Computed values

formula; symmetry; case; experimental value; functional; remark; result
orthorhombic Bi2La4S9; No. 62; interstitial La; -; hybrid DFT (HSE06); further charges may be stable; "transition level above valence band (+3/+2) 1.56 eV; transition level below conduction band (+3/+2) 0.15 eV; transition level above valence band (+2/+1) 1.64 eV; transition level below conduction band (+2/+1) 0.07 eV; transition level above valence band (+1/0) 1.69 eV; transition level below conduction band (+1/0) 0.02 eV"
YCuSe2; C2/m; Cu on Y's site; -; r2SCAN with HSE06 band edges; further charges may be stable; "transition level above valence band (-1/-2) 0.69 eV; transition level below conduction band (-1/-2) 1.28 eV"
monoclinic Sr5P8; No. 12; P vacancy, site multiplicity 4, Wyckoff letter i, coordinates 0.45, 0, 0.34; -; DD-RSH-CAM; further charges may be stable; "transition level above valence band (+2/+1) 0.05 eV; transition level below conduction band (+2/+1) 1.94 eV; transition level above valence band (+1/-1) 1.88 eV; transition level below conduction band (+1/-1) 0.10 eV"
alpha-Al2O3; No. 167; defect pair of Al-site Ga and Al-site C; -; PBE0; C_Al–Ga_Al(-1) has rearranged away from the named sites; transition level above valence band (+1/-1) 5.16 eV
La2Ti2O7; P21; N on O's site, site 2a at 0.27 0.66 0.59; -; hybrid DFT (HSE06); -; "transition level above valence band (+3/+2) 1.50 eV; transition level below conduction band (+3/+2) 3.07 eV"
MgCd2ZnTe4; I-4; Li on Cd's site, site 2c at 0 0.5 0.25; -; hybrid DFT (HSE06); -; "transition level above valence band (0/-1) 0.10 eV; transition level below conduction band (0/-1) 2.04 eV"
tetragonal Ti2Tb2O5S2; No. 139; Tb-site Zr; -; hybrid DFT (HSE06); 4f levels left out; "transition level above valence band (+1/0) 1.89 eV; transition level below conduction band (+1/0) 0.00 eV"
Ba2SrO3; Immm; N on O's site, site 2d at 0.5 0 0.5; -; r2SCAN with HSE06 band edges; -; "transition level above valence band (0/-1) 2.21 eV; transition level below conduction band (0/-1) 1.33 eV"
zinc-blende SiGe; F-43m; B on Ge's site next to a vacancy of Si, an ordered alloy; -; DFT (r2SCAN); at or just beyond a band edge in HSE06; transition level above valence band (-2/-3) 0.91 eV
monoclinic PdSe2; No. 14; Se-site As; -; DD-RSH-CAM; -; "transition level above valence band (+1/0) 0.07 eV; transition level below conduction band (+1/0) 1.00 eV; transition level above valence band (0/-1) 0.42 eV; transition level below conduction band (0/-1) 0.65 eV"
hexagonal Zr2N2Se; No. 194; N-on-Se antisite defect; -; hybrid DFT (HSE06); -; "transition level above valence band (0/-1) 0.01 eV; transition level below conduction band (0/-1) 1.14 eV"
guanajuatite (Bi2Se3); -; Se-on-Bi antisite defect, 4c position, (x, y, z) = (0.01, 0.25, 0.17); -; DD-RSH-CAM; -; "transition level above valence band (+1/-1) 0.72 eV; transition level below conduction band (+1/-1) 0.75 eV"
triclinic C16H16O5S; No. 2; O-site Cl, site multiplicity 2, Wyckoff letter i, coordinates 0.1, 0.23, 0.45; -; r2SCAN+rVV10 with HSE06 band edges; further charges may be stable; "transition level above valence band (+1/0) 1.06 eV; transition level below conduction band (+1/0) 2.74 eV"
monoclinic In2Te2Se; No. 9; interstitial Se; -; r2SCAN+rVV10 with HSE06 band edges; -; "transition level above valence band (+2/+1) 0.23 eV; transition level below conduction band (+2/+1) 1.45 eV"
trigonal ZnS; No. 156; Zn-site Li, 1b site (1/3, 2/3, 0.13); ZnS (phase not stated): defect level above the valence band 0.15 eV (for Li, acceptor); r2SCAN with HSE06 band edges; further charges may be stable; "transition level above valence band (0/-1) 0.42 eV; transition level below conduction band (0/-1) 2.96 eV"
rhombohedral GaInZnO4; No. 160; Ga-site Mn; -; hybrid DFT (HSE06); further charges may be stable; "transition level above valence band (+1/0) 0.39 eV; transition level below conduction band (+1/0) 2.64 eV"